DFT results

tetragonal YAsV₂O₈ in I-4m2, #119
functional: PBEsol
hole mass (harmonic mean over directions): 1.425 m_e

tetragonal Fe₃Ir in P4/mmm, #123
functional: r2SCAN
elastic constant (C11): 315 GPa
elastic constant (C12): 167 GPa
elastic constant (C13): 172 GPa
elastic constant (C33): 307 GPa
elastic constant (C44): 119 GPa
elastic constant (C66): 133 GPa

orthorhombic CmBr₃ in Cmcm, #63
functional: r2SCAN+rVV10
layer electron affinity: 4.13 eV
layer thickness between outermost nuclei: 4.33 Å
layer spacing in the crystal: 6.33 Å
shortest contact between layers: 3.87 Å

monoclinic Ca₃Ac₂PuN₆ in C2/m, #12
functional: r2SCAN
volume: 17 Å³ per atom

BaSrTi2N4 in P4mm, at 300 K
functional: r2SCAN
frequency below which heat is carried in 100 nm grains (50%): 103 cm-1
frequency below which heat is carried in 100 nm grains (90%): 490 cm-1

β-Ga2O3/β-AlGa0.75In0.25O3, pseudomorphic on β-AlGa0.75In0.25O3(001)
functional: a dielectric-dependent hybrid + spin-orbit coupling
remark: this method failed a lab check: barrier for holes
hole barrier from the first layer into the second: 0.135 eV

tetragonal BaMnCoAs₂ in I-4m2, #119
functional: r2SCAN
nearest neighbours (Co–As): 2.47 Å
nearest neighbours (Mn–As): 2.47 Å
nearest neighbours (Ba–As): 3.46 Å

MgPt2Ag in P4/mmm
functional: r2SCAN
nearest neighbours (Mg–Pt): 2.81 Å
nearest neighbours (Pt–Ag): 2.81 Å

monoclinic PmErIn₂Te₄ in P2/m, #10
functional: r2SCAN+rVV10
remark: 4f levels left out
calculated band gap with spin-orbit coupling: 0.00 eV

orthorhombic Ag₃At₂Cl in Imm2, #44
functional: r2SCAN+rVV10
calculated least direct gap: 1.23 eV
calculated band gap with spin-orbit coupling: 0.32 eV
calculated least direct gap with spin-orbit coupling: 0.74 eV

rhombohedral As₂TeSe₂ in R-3m, #166
functional: r2SCAN+rVV10
remark: has imaginary modes; without LO-TO splitting
top optical phonon: 231 cm⁻¹

orthorhombic Hf₂TiRu₃Fe₃Si₃ in Imm2, #44
functional: PBEsol
bulk modulus: 242 GPa

Cu2InGaS4 in I-4, +1.8% shear strain between [001] and [110]
functional: PBEsol
lowest optical phonon at the zone centre (negative if imaginary): 75.98 cm⁻¹

cubic YCu₄In in F-43m, #216
functional: r2SCAN + spin-orbit coupling
remark: The undoped crystal's own electrons and holes change the coefficient by 10 μV/K or more up to 10²⁰ per cm³ at 300 K, up to 10²¹ at 600 K and up to 10²¹ at 900 K, and the second set's often at heavier doping and lower temperature too. Those values hang on the overlap, and on giving electrons and holes the same relaxation time. r2SCAN can close a real gap. HSE06 gives these bands no gap
undoped Seebeck coefficient (300 K): 13 μV/K
undoped Seebeck coefficient (600 K): 9 μV/K
undoped Seebeck coefficient (900 K): 5 μV/K

Ga15TcON15 in Cm
functional: r2SCAN
shear modulus: 97 GPa
Young's modulus: 249 GPa

Sr-åkermanite (Sr2MgSi2O7) in P-421m
functional: LAK
energy of formation: -3.2 eV per atom
observed: formation enthalpy = -921.74 kcal/mol, or -3.3309 eV/atom (298 K)

tetragonal Rb₂SrMgBi₂ in P-4m2, #115, on the lattice of Cs2SrMgBi2
functional: r2SCAN
lowest optical phonon at the zone centre (negative if imaginary): 41.17 cm⁻¹

trigonal YAgSe₂ in P3m1, #156
functional: PBEsol
mean electron mass: 0.20 electron masses

half-Heusler TaCoSn in F-43m, #216
functional: HSE06 + spin-orbit coupling
undoped carriers of each sign (900 K): 6.1e+16 per cm³

triclinic SnV₂Br₆ in P-1, #2
functional: r2SCAN+rVV10
energy above competing phases: 78 meV/atom

cubic ordered Ba₀.₂₅Sr₀.₇₅O in Pm-3m, #221
functional: LDA+SOC
lowest optical phonon at the zone centre (negative if imaginary): 68.85 cm⁻¹

orthorhombic Al₅As₂PSe₃ in Pmm2, #25, at 300 K
functional: r2SCAN
frequency below which heat is carried in 100 nm grains (50%): 83 cm-1
frequency below which heat is carried in 100 nm grains (90%): 152 cm-1

Zr3Ru2OsB3 in P2/m, (101) surface
functional: r2SCAN
work function: 3.8 eV

C12H10BrNO in P-1
functional: r2SCAN+rVV10 shifted to the HSE06 gap
onset of direct absorption at 1 per μm: 3.71 eV
calculated onset above band gap: 0.21 eV
onset of direct absorption at 10 per μm: 3.95 eV
direct absorption at 589 nm: 0.00 per μm
efficiency of an ideal solar cell 0.5 μm thick by direct absorption: 0.5 %